DFT results

[r2SCAN] Mn4Pd6Hg5B4 (space group Immm): density = 12.17 g/cm³, energy above competing phases = 36 meV/atom, cohesive energy = 3.70 eV/atom, states at Fermi level = 0.31 per eV per atom
[PBE] NaLiSiF6 (space group P-31c): density = 2.65 g/cm³, energy above competing phases = -7 meV/atom, cohesive energy = 4.69 eV/atom
[r2SCAN] ScAs2P3 (space group P2_1/m): density = 3.98 g/cm³, cohesive energy = 3.81 eV/atom
[r2SCAN] PbCN2 (space group C2/m): density = 6.05 g/cm³, energy above competing phases = 72 meV/atom, cohesive energy = 4.94 eV/atom [measured: PbCN2 (Pnma): density = 6.6 g/cm³ (293 K)]
[r2SCAN] MgTiNb2N4 (space group Pnnm): density = 6.48 g/cm³, cohesive energy = 6.35 eV/atom, states at Fermi level = 0.032 per eV per atom
[HSE06] Cu5Fe2Cr3O10 (space group C2/m): density = 5.56 g/cm³
[r2SCAN] EuPtBi (space group P6_3mc): density = 12.05 g/cm³, energy above competing phases = 54 meV/atom, cohesive energy = 4.25 eV/atom, states at Fermi level = 1.15 per eV per atom
[PBEsol] Cs3KI4 (space group Pm-3m): density = 3.676 g/cm³, mean distance to the nearest neighbour = 3.765 Å, lattice constant a = 7.531 Å, mean distance from K to its 6 nearest neighbours = 3.765 Å, mean distance from Cs to its 6 nearest neighbours = 3.765 Å
[r2SCAN] FeRe2O6 (space group P4_2/mnm): density = 9.18 g/cm³, cohesive energy = 5.71 eV/atom, states at Fermi level = 0.315 per eV per atom
[r2SCAN] RbTaO2(SeO4) (space group P2_1/m): density = 4.84 g/cm³, energy above competing phases = 51 meV/atom, cohesive energy = 5.04 eV/atom
[r²SCAN+U] Mg2NiIrO6 (space group R3): density = 6.41 g/cm³, energy above competing phases = 33 meV/atom
[r²SCAN+D4] monoclinic lithium metazirconate (space group C2/c): density = 4.22 g/cm³, energy above competing phases = -19 meV/atom [measured: density = 4.15 g/cm³]
[r²SCAN+rVV10] Li2CeBr4Cl2 (space group C2/m): density = 3.71 g/cm³, energy above competing phases = 22 meV/atom, cohesive energy = 3.69 eV/atom
[r2SCAN] Li2Fe3NiSi2 (space group P-4m2): density = 5.63 g/cm³, cohesive energy = 4.06 eV/atom
[PBE] AgZn4As3 (space group R-3m): density = 6.19 g/cm³, energy above competing phases = 84 meV/atom, cohesive energy = 2.03 eV/atom, states at Fermi level = 0.097 per eV per atom
[r2SCAN] Ge2ICl3 (space group Pm): density = 2.92 g/cm³, energy above competing phases = 25 meV/atom, cohesive energy = 2.89 eV/atom